Task: estimate the r2SCAN result for Cu8Sn (I4/mmm, no. 139).
Answer: g(EF) 0.29 per eV per atom

Task: estimate the r2SCAN+U result for CsScVF6 (Imma, no. 74).
Answer: average volume per atom 17.2 Å3/atom

Q: What does HSE06 with spin–orbit coupling give for a GaAs/Al0.625Ga0.375As0.75P0.25 heterostructure on a (001) GaAs substrate?
A: The conduction-band edge of Al0.625Ga0.375As0.75P0.25 above that of GaAs is 0.164 eV, the valence-band edge of GaAs above that of Al0.625Ga0.375As0.75P0.25 is 0.446 eV, the computed energy gap of GaAs is 1.304 eV and the computed energy gap of Al0.625Ga0.375As0.75P0.25 is 1.914 eV.

Task: estimate the r2SCAN result for Eu2SiN3 (Cmce, no. 64).
Answer: Js 1.81 T and spin polarisation at the Fermi level 100 %

Task: estimate the r2SCAN+rVV10 result for Cu2PtF6 (C2/c, no. 15).
Answer: elastic stiffness constant C46 -0.8 GPa

Q: What does r2SCAN shifted to the HSE06 gap with spin–orbit coupling give for KRhTe2 (R-3m)?
A: The computed absorption edge offset above Eg is 0.54 eV, the optical absorption edge at 10 μm⁻¹ (direct transitions only) is 1.54 eV, the coefficient of direct absorption for 589 nm light is 50 per μm and the ideal solar conversion efficiency of a 0.5 micron thick PV cell without phonon-assisted absorption is 14.3 %.

Q: What does r2SCAN give for cubic BaSnO3 (Pm-3m)?
A: The energy above the ground-state hull is 0.0 meV atom⁻¹, the energy of cohesion is 5.23 eV per atom, the D_calc is 7.16 g/cm³ and the DFT+SOC formation energy is -2.458 eV per atom.
Measurements on it find a density of 7.24 g/cm³ (cubic, 298 K).

Task: estimate the r2SCAN+rVV10 result for BaSr2Cu (Cmcm, no. 63).
Answer: energy above the ground-state hull 90 meV atom⁻¹, energy of cohesion 2.50 eV per atom and D_calc 3.65 g/cm³

Task: estimate the vdW-DF2 result for LiO2Cl (Cmcm, no. 63).
Answer: Hill shear modulus 13.99 GPa, Young's modulus (Voigt–Reuss–Hill average) 36.04 GPa, polycrystalline Poisson's ratio ν (Hill average) 0.288, vL (polycrystal) 4.740 km s⁻¹ and polycrystalline transverse sound velocity 2.586 km s⁻¹

Task: estimate the r2SCAN result for TaPd5Cu2 (I4/mmm, no. 139).
Answer: centroid of the Ta-projected phonon DOS 109 1/cm, centroid of the Pd-projected phonon DOS 151 1/cm and centroid of the Cu-projected phonon DOS 159 1/cm

Task: estimate the r2SCAN result for ScBe2 (P6/mmm).
Answer: formation enthalpy -0.05 eV per atom

Q: What does r2SCAN give for MoCr3Ga2C2 (P3m1, no. 156)?
A: The unscreened free-electron (Drude) plasma energy is 2.29 eV, the minimum unscreened plasma energy over polarizations is 1.05 eV, the lowest-energy plasmon is 19.25 eV, the percentage of solar radiation absorbed by an opaque slab is 46 %, the visible light transmittance of a 10 nm film is 21 % and the spectral width of the indefinite-permittivity range is 0.00 eV.